When orthorhombic PtSiSb in Pbca, orthorhombic is calculated with r2SCAN + spin-orbit coupling (remark: The undoped crystal's own electrons and holes change the coefficient by 10 μV/K or more up to 10¹⁸ per cm³ at 300 K, up to 10¹⁹ at 600 K and up to 10²⁰ at 900 K, and the second set's often at heavier doping and lower temperature too. Those values hang on the gap, and on giving electrons and holes the same relaxation time. HSE06 gives these bands a gap of 0.40 eV), the undoped conductivity σ along lattice vector a divided by scattering time τ at 300 K is 0.051 ×10¹⁸ per Ω m s, the undoped conductivity σ along lattice vector a divided by scattering time τ at 600 K is 1.4 ×10¹⁸ per Ω m s, the undoped conductivity σ along lattice vector a divided by scattering time τ at 900 K is 5.0 ×10¹⁸ per Ω m s, the σb/τ (undoped, 300 K) is 0.052 ×10¹⁸ per Ω m s, the σb/τ (undoped, 600 K) is 1.1 ×10¹⁸ per Ω m s and the σb/τ (undoped, 900 K) is 4.0 ×10¹⁸ per Ω m s.
We ran hybrid DFT (HSE06) on trigonal Ba5Pa4O15 in P-3c1, trigonal and found that its calculated Eg is 4.58 eV.
We ran BSE on r2SCAN on triclinic MgAl14O18(NO3)2(OH)6 in P-1, triclinic (element: N) and found that its energy of the first N K-edge peak below the conduction band minimum (BSE) is 6.2 eV and its X-ray linear dichroism (XLD) at the nitrogen K edge is 21.64 Mb.
We ran DFT-PBEsol on tetragonal LaPd2Zn2 in I4/mmm, tetragonal (remark: without LO-TO splitting) and found that its highest phonon wavenumber at q = 0 (without LO–TO splitting) is 191 cm^-1.
When HfZr2Sn2 in P4/mbm is calculated with DFT (r2SCAN), the formation energy per atom is -0.52 eV atom⁻¹.
When cubic TiFe4Sn in F-43m, cubic is calculated with DFT (r2SCAN), the 5p-projected electron count per Sn site in the occupied bands is 3.2 and the normalized first moment of the occupied Sn 5p projected density of states about EF is -4.07 eV.
We ran an optimally tuned hybrid with spin-orbit coupling on tetragonal BeZn2P2 in P42/nmc, tetragonal and found that its calculated Eg is 1.60 eV.
We ran hybrid DFT (HSE06) on trigonal Cd4Ta2O9 in P-3c1, trigonal and found that its calculated minimum direct energy gap is 3.53 eV and its calculated electronic band gap Eg with SOC included is 3.51 eV.
When the (100) surface of C16H8In2O10 in I4122 (ending in H (out of In2H) over half a plane of H2O4, 2 O, 2 In (out of In2H) and 2 C, from the bulk band edges) is calculated with hybrid DFT (HSE06), the valence band maximum below the vacuum level is 7.07 eV.
When monoclinic CrWNi10 in Cm, monoclinic is calculated with DFT-PBEsol, the mean atomic volume is 10.8 A^3/atom.
When monoclinic MoIrNi in P21/m, monoclinic (-0.5% biaxial strain in the (001) plane) is calculated with DFT (r2SCAN), the density of states N(E) averaged over approximately EF ± 0.2 eV is 0.728 states/eV per atom, the strain energy is 0.863 meV/atom and the avg. in-plane stress (+ = tension) is -2.137 GPa.
We ran DFT (r2SCAN) on orthorhombic LaMgRhIn3 in Pmma, orthorhombic and found that its elastic tensor component C11 is 101 GPa, its elastic tensor component C12 is 68.5 GPa, its elastic tensor component C13 is 49.2 GPa, its elastic tensor component C22 is 117 GPa, its elastic tensor component C23 is 52.7 GPa and its elastic tensor component C33 is 119 GPa.